Simulation summary

Calculations on Hf5Si4 (P41212) (at 300 K) with DFT (r2SCAN) yield a cubic anharmonic force as a percentage of the harmonic force at classical thermal displacements of 12, a 4ph percentage of the scattering rate of heat-carrying modes of 5 and a coherences' conductivity κ_C as a percentage of total lattice thermal conductivity of 2.
With rVV10, we obtain for NiSe6Br2 (P-1) a lowest ω_opt(Γ) (< 0 if imaginary) of 48.65 cm^-1.
Calculations on Pb2HgO2Cl2 (C2/m) with r2SCAN+rVV10 yield an average volume per atom of 21.6 Å³/atom.
Calculations on Ta4VWMn2 (P4/mmm) (2 + 2 superlattice) with optB88-vdW yield a N(E) within ~0.4 eV of E_F of 0.759 states/eV per atom.
With DFT (LDA), we obtain for SrMgZrPt2 (I-4m2) (on the lattice of SrMgTiPt2) a N(E) within ~0.2 eV of E_F of 0.832 states/eV per atom.
Calculations on interstitial Bi in Bi2O2(SO4) (C2/c) with hybrid DFT (HSE06) yield a transition level ε(3+/1+) measured from the VBM of 2.01 eV, a transition level ε(3+/1+) measured down from the CBM of 2.02 eV and a transition level ε(1+/1-) measured from the VBM of 3.14 eV.
Calculations on SrPd2As2 (P4/nmm) with DFT (r2SCAN) yield an optical dielectric constant (real part, 633 nm) of -7.2 and an imaginary part of the dielectric function at 633 nm of 8.4.
Calculations on TiV4Fe5 (P4/mmm) with DFT (r2SCAN) yield a log-log slope of magnetic moment versus volume of 2.53 and an incompressibility K of 113 GPa.
Calculations on K2MgGeSe4 (I-42m) with LMBJ (remark: doubtful) yield a directional harmonic mean hole mass ⟨1/m_h*⟩⁻¹ of 1.559 m_0.
With r2SCAN+SOC, we obtain for the (101) surface plane of Ba2LaRh (P4/nmm) (4.0 Å film) (remark: doubtful: it includes the strain energy of another functional's geometry) an E_surf of 0.57 J/m2.
Calculations on CsAs (P-62m) with r2SCAN+rVV10 yield an energy offset between the first and second valence bands of 0.02 eV.
Calculations on Ho3Cu3Sb4 (I-43d) with DFT (r2SCAN) yield an electron occupation of the 5p subshell per antimony atom of 3.8 and a barycentre of the filled part of the Sb 5p band referenced to the valence band edge E_v of -2.94 eV.